First-principles data

Compound & Space group & Method & Result \\
\hline
monoclinic GePTa$_{2}$ & Pc, No. 7 & OFR2 & unit cell volume 132.2 Å³; number of formula units Z 2 \\
antiperovskite CCo$_{3}$Sn & Pm$\bar{3}$m, No. 221 & OFR2 & unit cell volume 55.30 Å³; number of atoms in the cell 5; volume per atom 11.06 Å³ \\
zincblende GeSi & - & DFT (r2SCAN) & unit cell volume 170.7 Å³; number of formula units Z 4 \\
tetragonal Ag$_{2}$LiMg$_{2}$ & I4/mmm, No. 139 & DFT (r2SCAN) & unit cell volume 179.3 Å³; number of formula units Z 2 \\
cubic InMgPdRu & F$\bar{4}$3m, No. 216 & AM05 & unit cell volume 251.8 Å³; number of atoms in the cell 16 \\
orthorhombic AuNSc$_{3}$ & Imma, No. 74 & DFT (r2SCAN) & unit cell volume (20 atoms) 336.8 Å³ \\
ZnGa2SiP4 & I-42m & r²SCAN+SOC & unit cell volume 313.2 Å³; number of atoms in the cell 16 \\
monoclinic Se$_{3}$Sn$_{4}$Te & Pm, No. 6 & vdW-DF-cx & unit cell volume 220.4 Å³; number of formula units Z 1 \\
orthorhombic AuGaZr & Pnma, No. 62 & DFT (PBEsol) & unit cell volume (Z = 4) 211.4 Å³ \\
tetragonal Al$_{4}$As$_{4}$GaP & I$\bar{4}$, No. 82 & SevenNet-l3i5+D3(BJ) (machine-learned potential) & unit cell volume 444.1 Å³; number of formula units Z 2; volume per atom 22.20 Å³ \\
monoclinic In$_{4}$Ni$_{3}$PdSr$_{4}$ & Pm, No. 6 & DFT (r2SCAN) & unit cell volume 284.4 Å³; number of atoms in the cell 12 \\
orthorhombic GaSiTa$_{3}$ & Pmc2$_{1}$, No. 26 & DFT (r2SCAN) & unit cell volume 160.1 Å³; number of formula units Z 2 \\
monoclinic Fe$_{4}$S$_{3}$ & P2$_{1}$/m, No. 11 & r²SCAN+rVV10 & unit cell volume 229.7 Å³; number of formula units Z 2 \\
Hf2WSi2 & P4/mbm & OFR2 & unit cell volume 162.9 Å³; number of formula units Z 2; volume per atom 16.29 Å³ \\
cubic Rh$_{2}$SbSc & Fm$\bar{3}$m, No. 225 & DFT (r2SCAN) & unit cell volume (16 atoms) 264.3 Å³ \\
hexagonal Co$_{2}$SbSn & P$\bar{6}$m2, No. 187 & DFT (r2SCAN) & unit cell volume 68.92 Å³; number of atoms in the cell 4 \\